[r²SCAN] Ga2AlB2As5 (space group Cm), -1% (010) biaxial strain: largest B–ligand distance in the first coordination shell = 2.215 Å, relative change in the (010) interplanar spacing = 0.465 %